Calculated properties

rhombohedral PbSiGe2 (R3m, #160) by DFT-PBE → volume of the conventional unit cell (hexagonal axes, Z = 3) 326.7 Å³, volume per atom 27.23 Å³
rhombohedral LaIr3B (R3m, #160) by DFT-r2SCAN → cell volume V (hexagonal axes, 90 atoms) 1424 Å³
rhombohedral Li2Ga3N3H2 (R3m, #160) by DFT-HSE06 → cell volume V (hexagonal axes, 30 atoms) 318.9 Å³
Mo3B2Se9 (P-62m) by r2SCAN+D4 → volume of the conventional unit cell (14 atoms) 296.5 Å³, volume per atom 21.18 Å³
tetragonal VNbMoRu3 (P4mm, #99) by MACE-MPA-0 (machine-learned potential) → cell volume V (6 atoms) 90.01 Å³
rhombohedral In5Ga2P5As2 (R3m, #160) by PET-OMat-S (machine-learned potential) → unit-cell volume (hexagonal axes) 1080 Å³, number of formula units Z 3
orthorhombic Sc6NiZn5 (Cmmm, #65) by DFT-r2SCAN → unit cell volume 431.0 Å³, number of atoms in the cell 24
orthorhombic Al5N2P3 (Imm2, #44) by MACE-MPA-0 (machine-learned potential) → cell volume V 316.8 Å³, number of atoms in the cell 20, volume per atom 15.84 Å³
rhombohedral Nb2V3Fe (R-3m, #166) by MS1 → cell volume V (hexagonal axes, Z = 3) 259.8 Å³, volume per atom 14.43 Å³
rock-salt HfC (Fm-3m, #225) by PET-MAD-S 1.6 (machine-learned potential) → unit-cell volume 100.0 Å³, number of formula units Z 4
orthorhombic CuTiGe (Pnma, #62) by DFT-PBEsol → cell volume V (12 atoms) 169.3 Å³
β-cristobalite SiO2 (I-42d) by rigid-ion Morse (force field) (remark: doubtful) → conventional cell volume (Z = 4) 204.1 Å³
cubic InPt (Pm-3m, #221) by PW91 → conventional cell volume 36.43 Å³, number of formula units Z 1
hexagonal Hf4InSnN2 (P-6m2, #187) by BEEF-vdW → unit cell volume 135.5 Å³, number of formula units Z 1, volume per atom 16.94 Å³
monoclinic K4(CO3)(O2) (P21, #4) by DFT-PBEsol → volume of the unit cell (20 atoms) 370.4 Å³
tetragonal HfZr2Fe (P4/mmm, #123) by PET-OMat-S (machine-learned potential) → unit-cell volume (Z = 1) 77.06 Å³, volume per atom 19.27 Å³
tetragonal TeI2 (P42/mnm, #136) by rev-vdW-DF2 → unit cell volume (Z = 2) 283.5 Å³
cubic Cs3PS4 (I-43m, #217) by DFT-PBEsol → conventional cell volume 552.0 Å³, number of formula units Z 2
tetragonal YVO4 (I41/amd, #141) by DFT-r2SCAN → unit cell volume 319.4 Å³, number of formula units Z 4
monoclinic CdBe2S3 (Cc, #9) by DFT-PBEsol → cell volume V 410.7 Å³, number of atoms in the cell 24
AgBO2 (I-42d) by rev-vdW-DF2 → unit cell volume (16 atoms) 148.8 Å³
orthorhombic Hf3GeC (Cmcm, #63) by DFT-r2SCAN → unit cell volume 333.8 Å³, number of formula units Z 4
trigonal Al3B3N5P (P3m1, #156) by rev-vdW-DF2 (remark: doubtful: the cell's symmetry or starting geometry may have kept it from a lower structure) → cell volume V 146.6 Å³, number of atoms in the cell 12
Mg2Pt (I4/mcm) by DFT-r2SCAN → cell volume V (Z = 4) 225.0 Å³